Computed values

monoclinic hafnium oxide (P2$_{1}$/c, no. 14) / SevenNet-l3i5+D3(BJ) (machine-learned potential) / cell volume V (12 atoms): 137.8 Å³
K$_{2}$RbAs$_{7}$ (P$\bar{1}$, no. 2) / r2SCAN+rVV10 / cell volume V: 644.8 Å³ / number of formula units Z: 2
Ga$_{2}$In$_{2}$S$_{3}$Se (Cm, no. 8) / r2SCAN+rVV10 / cell volume V: 395.5 Å³ / number of atoms in the cell: 16 / volume per atom: 24.72 Å³
gallium(II) sulfide (R$\bar{3}$m, no. 166) / MACE-MPA-0+D3(BJ) (machine-learned potential) / cell volume V (hexagonal axes): 264.8 Å³ / number of atoms in the cell: 12
CdRh$_{2}$La$_{2}$ (P4/mbm, no. 127) / r2SCAN+rVV10 / cell volume V: 228.9 Å³ / number of formula units Z: 2 / volume per atom: 22.89 Å³
Co$_{2}$PtMn (P4mm, no. 99) / PBE / cell volume V: 101.6 Å³ / number of atoms in the cell: 8 / volume per atom: 12.70 Å³
pirquitasite (silver zinc tin sulfide) (I$\bar{4}$, no. 82) / PET-OMAD-S (machine-learned potential) / cell volume V (16 atoms): 356.5 Å³
BiNb$_{4}$Sc$_{4}$As$_{3}$ (Amm2, no. 38) / PBEsol / cell volume V: 452.5 Å³ / number of atoms in the cell: 24
cubic V$_{4}$GaSe$_{8}$ / vdW-DF2 / cell volume V (Z = 4): 1184 Å³
La$_{4}$O$_{2}$TeS$_{3}$ (Cm, no. 8) / r²SCAN / cell volume V: 483.3 Å³ / number of atoms in the cell: 20
Ge2TeSe (R3m) / r2SCAN+rVV10 / cell volume V (hexagonal axes, 12 atoms): 300.2 Å³
AgInSb2 (Pmm2) / HSE06 (remark: doubtful: it relaxed to a cell whose proportions differ from the given one's by over 8%) / cell volume V: 97.02 Å³ / number of atoms in the cell: 4 / volume per atom: 24.26 Å³
germanium carbide (P3m1, no. 156) / r²SCAN / cell volume V: 119.1 Å³ / number of formula units Z: 5
Sn$_{2}$PbS$_{2}$Se (Cmc2$_{1}$, no. 36) / PET-MAD-S 1.6 (machine-learned potential) / cell volume V (Z = 4): 668.4 Å³
CrW$_{3}$N$_{4}$ (P3m1, no. 156) / PET-OMat-S (machine-learned potential) / cell volume V (Z = 1): 92.40 Å³
Co2Al3 (P-3m1) / PBEsol / cell volume V: 66.55 Å³ / number of atoms in the cell: 5
zinc-blende aluminum phosphide / PET-OMat-S (machine-learned potential) / cell volume V (Z = 4): 167.1 Å³
Sc3Ga (P63/mmc) / PET-OMat-S (machine-learned potential) / cell volume V: 170.1 Å³ / number of formula units Z: 2
TaW$_{3}$ (Pmm2, no. 25) / SevenNet-0 (machine-learned potential) / cell volume V: 134.4 Å³ / number of formula units Z: 2
Hg$_{4}$Cd$_{2}$STe$_{5}$ (P3m1, no. 156) / r²SCAN / cell volume V: 405.1 Å³ / number of atoms in the cell: 12 / volume per atom: 33.76 Å³
ZnAgMgSr (R3m, no. 160) / AM05 / cell volume V (hexagonal axes, 12 atoms): 304.5 Å³
SnGe$_{2}$Si$_{11}$C$_{2}$ (Cm, no. 8) / MACE-MPA-0 (machine-learned potential) / cell volume V: 594.9 Å³ / number of formula units Z: 2 / volume per atom: 18.59 Å³
Cs2RbPF6 (Fm-3m) / PET-MAD-S 1.6 (machine-learned potential) / cell volume V (40 atoms): 804.0 Å³
YMgTeSe (Cm, no. 8) / HSE06 / cell volume V: 198.5 Å³ / number of formula units Z: 2 / volume per atom: 24.81 Å³